Computed values

N4 Ti3 V2 [C2/m] | r²SCAN | energy above hull: 38 meV/atom | cohesive energy: 6.35 eV/atom | states at Fermi level: 0.24 per eV per atom | unenhanced Sommerfeld coefficient: 5.13 mJ/(mol K²) | density: 5.58 g/cm³
Cu3GeO4 [Pmn21], (010) surface, 10.9 Å film | PBEsol+DMFT | electronic heat capacity coefficient γ: 26.896 mJ/(mol K²)